When RhLa8Ge5 (I-4) is calculated with r2SCAN, the DOS at the Fermi level is 0.40 per eV per atom. We ran r2SCAN on Sc4AsSeS2 (P2/m) and found that its DOS at the Fermi level is 0.46 per eV per atom. We ran r2SCAN on CrV (Pm-3m) and found that its DOS at the Fermi level is 0.96 per eV per atom. We ran r2SCAN on SnZn2Rh4V (P4/mmm) and found that its DOS at the Fermi level is 0.27 per eV per atom. When Au6Ag (P4/mmm) is calculated with r2SCAN, the DOS at the Fermi level is 0.21 per eV per atom. We ran r2SCAN on Pt3BaGeSi (Cmcm) and found that its DOS at the Fermi level is 0.38 per eV per atom. We ran r2SCAN+rVV10 on Ga2GeTe4 (I-42m) and found that its DOS at the Fermi level is 0.091 per eV per atom. When In2Sr (Imma) is calculated with r2SCAN, the DOS at the Fermi level is 0.28 per eV per atom.